Crystal, Symmetry, Case, Functional, ⟨δ⟩ relative to Ir metal [mm/s]
monoclinic La6Ir3Pt, "P2_1/m, no. 11", Ir-193 Moessbauer spectrometry, DFT-r2SCAN, 3.51